Q: What does PBE give for InAgSn2O6 [I-42m]?
A: The volume of the conventional unit cell (20 atoms) is 257.2 Å³ and the volume per atom is 12.86 Å³.

Task: estimate the OFR2 result for Co2PtPdSi2 [P-4m2].
Answer: unit-cell volume (Z = 1) 80.82 Å³

Q: What does r²SCAN give for Ni16GaSi31 [R3m]?
A: The cell volume V (hexagonal axes, Z = 3) is 1878 Å³.

Q: What does r²SCAN give for Li8Ca3MgF16 [Pmm2]?
A: The unit cell volume is 575.1 Å³, the number of atoms in the cell is 56 and the volume per atom is 10.27 Å³.

Q: What does SOGGA11 give for CoWP2 [P63/mmc]?
A: The unit cell volume (Z = 2) is 108.7 Å³.

Q: What does r2SCAN+rVV10 give for GeTeS4 [P1]?
A: The unit cell volume is 1922 Å³ and the number of atoms in the cell is 72.

Q: What does r²SCAN give for Sc4MgCu5 [P4/mmm]?
A: The unit cell volume is 166.7 Å³ and the number of formula units Z is 1.

Task: estimate the r²SCAN result for CaPbSSe [R3m].
Answer: volume of the conventional unit cell (hexagonal axes, Z = 3) 318.6 Å³

Task: estimate the r²SCAN result for Ca2Zn4InGa3 [P-4m2].
Answer: cell volume V (10 atoms) 196.7 Å³ and volume per atom 19.67 Å³

Q: What does r²SCAN give for Co2P [P4/nmm]?
A: The volume of the unit cell (6 atoms) is 64.98 Å³ and the volume per atom is 10.83 Å³.

Task: estimate the PBE result for Al4P3As [Amm2].
Answer: volume of the conventional unit cell (16 atoms) 348.8 Å³

Q: What does PBE+D3(BJ) give for In4Ga2TeSe5 [Cm]?
A: The unit cell volume is 681.0 Å³ and the number of atoms in the cell is 24.